Hf2VCN2 (Cm, No. 8)
functional: PBEsol+DMFT
Sommerfeld coefficient γ: 14.556 mJ/(mol K²)

LaMnNP (P4/nmm), +3% biaxial strain in the (001) plane, other dimensions held
functional: PBEsol+DMFT
Sommerfeld coefficient γ: 16.960 mJ/(mol K²)

Ba2IrCuO6 (I4/m)
functional: PBEsol+DMFT
Sommerfeld coefficient γ: 30.04 mJ/(mol K²)

TiRhCo2 (P4/mmm, No. 123)
functional: PBEsol+DMFT
Sommerfeld coefficient γ: 18.184 mJ/(mol K²)

Co4Fe3Pd (P-6m2, No. 187)
functional: PBEsol+DMFT
Sommerfeld coefficient γ: 131.52 mJ/(mol K²)

SnMoSe4 (Cm)
functional: PBEsol+DMFT
Sommerfeld coefficient γ: 6.900 mJ/(mol K²)

LiRuS3 (R-3, No. 148)
functional: PBEsol+DMFT
Sommerfeld coefficient γ: 6.815 mJ/(mol K²)

Ni6NAsBi2 (Fm-3m, No. 225)
functional: PBEsol+DMFT
Sommerfeld coefficient γ: 16.30 mJ/(mol K²)